With r²SCAN+rVV10, we obtain for Cd(OH)Br in P6$_{3}$mc an E_above_hull of 17 meV per atom, an atomisation energy per atom of 3.16 eV atom⁻¹ and a density ρ of 5.43 g/cm³.
Calculations on Sc$_{2}$PdGe$_{3}$ in Cm with r2SCAN yield a formation energy of -0.68 eV atom⁻¹.
With r2SCAN, we obtain for ordered LaAu$_{2}$In$_{0.5}$Al$_{1.5}$ in P$\bar{4}$m2 a width of the hyperbolic frequency range of 0.00 eV and a mean imaginary part of the interband dielectric function from 800 to 2500 nm of 29.
With r²SCAN+rVV10, we obtain for Rb$_{2}$SrCl$_{6}$ in C2/m a Sr quadrupolar coupling magnitude of 44.7 MHz and a frequency of the uppermost Sr NQR line of 7.05 MHz.